At the MACE-MPA-0 (machine-learned potential) level, GaAlN2 (No. 8) shows a unit-cell volume of 179.0 Å³ and a number of atoms in the cell of 16.